When MgHgMo2N4 (P-3m1) is calculated with PET-OMat-S (machine-learned potential), the cell volume per atom is 11.8 A^3/atom.
When Ca2LaO6U (Pc, no. 7) is calculated with r²SCAN+U, the electron density-of-states effective mass is 4.0 m_0, the N_c at room temperature is 2e+20 cm^-3, the energy offset of the next same-spin conduction band is 0.00 eV, the exchange splitting between the conduction band minima of the two spin channels is 0.16 eV, the valence-band density-of-states effective mass is 25 m_0 and the N_v at room temperature is 3.2e+21 cm^-3.
We ran r²SCAN+rVV10 on C12H12CuN10O6 (P-1, no. 2) and found that its B/G is 2.36, its speed of longitudinal sound waves is 3.71 km/s, its transverse speed of sound is 1.93 km/s, its Debye-averaged speed of sound is 2.16 km/s, its Θ_D is 301 K and its minimal lattice thermal conductivity (k_min) is 0.92 W m-1 K-1.
We ran r²SCAN with HSE06 band edges on the Ag vacancy in Ag2AsO6V (P-1, no. 2) (2i site at (0.11, 0.39, 0.21)) (remark: further charges may be stable) and found that its 0–0 transition energy for electron capture starting from charge state 0 is 2.06 eV, its Franck–Condon shift for electron capture at charge 0 is 0.49 eV, its average phonon energy ⟨ħω⟩ for electron trapping at a defect of charge 0 is 60 meV, its classical CC-diagram barrier to nonradiative electron trapping by a defect of charge 0 is 1.27 eV, its peak emission energy E_em for electron capture at charge 0 (if radiative) is 1.57 eV and its full width at half maximum of the emission band at room temperature for electron capture at charge 0 is 0.44 eV.
We ran DFT (r2SCAN) on FeSSb (P21/c, no. 14) and found that its energy above the convex hull is 114 meV per atom, its cohesive energy per atom is 3.64 eV per atom, its ρ is 7.05 g/cc and its formation enthalpy with spin-orbit coupling is -0.251 eV per atom. In the lab, it shows a density of 6.95 g/cm³ (arsenopyrite type, 298 K, X-ray density).
We ran r²SCAN+rVV10 on the (100) surface of AuIn5Te8 (C2) (ending in InTe2 over Te, from the bulk band edges) and found that its CBM depth below vacuum is 4.32 eV.
When La4B6O15 (C2/c) is calculated with DFT (r2SCAN), the number of electrons in occupied 5d states per La atom is 1.1, the occupied La 5d band center relative to the valence band maximum is -2.59 eV, the number of electrons in occupied 4f states per La atom is 0.2, the occupied La 4f band center relative to the valence band maximum is -1.62 eV, the number of electrons in occupied 2p states per B atom is 1.0 and the occupied B 2p band center relative to the valence band maximum is -5.15 eV.
We ran DFT (r2SCAN) on Ca2Rh (Pnma, no. 62) and found that its formation energy is -0.30 eV per atom.
We ran r²SCAN+D3(BJ) on ordered CaI0.5Cl1.5 (Cm, no. 8) and found that its formation energy is -2.60 eV per atom.
When CoFe7 (Im-3m, no. 229) is calculated with r²SCAN+DMFT at 600 K with a fixed double counting, the smaller of the magnetic-ion shares of the valence and conduction band edge states in DMFT, taken as 0 when no gap exists or a wide band sets it is 0.00 % and the DMFT average long-lived local moment per Fe atom is 1.82 μ_B.
When a neutral Pb vacancy in Zr6Pb2O (P4/mnc) (36-atom cell, from the pure elements) is calculated with BEEF-vdW (remark: doubtful: it includes the strain energy of another functional's geometry), the E_f is 2.92 eV.
We ran rVV10 on Mo2S5SeSn (Cm, no. 8) (under biaxial strain of -3% in the (001) plane) (remark: without LO-TO splitting) and found that its highest Γ-point phonon frequency is 433 cm^-1.